LDA gives Sc2Zn2Si (space group C2/m) a unit cell volume of 159.5 Å³ and a number of formula units Z of 2.

PET-OMAD-S (machine-learned potential) predicts that TaTiMoPt intermetallic (space group I4/mmm) has a unit cell volume of 253.8 Å³ and a number of atoms in the cell of 16.

HSE06 predicts that Ge2Pb3S3Se2 (space group R3m) has a cell volume (hexagonal axes, 30 atoms) of 758.9 Å³.

r2SCAN predicts that Sc5GaS4 (scandium gallium sulfide) (space group I4/m) has a volume of the unit cell (20 atoms) of 367.6 Å³.